Simulation summary

formula  space group  theory  quadrupole coupling size (Sc) [MHz]  highest NQR line (Sc) [MHz]  field gradient Vzz (W) [×10²¹ V/m²]  field gradient's asymmetry (W)
CuScW$_{2}$O$_{8}$  #15  r²SCAN  10.5  2.19  18.7  0.37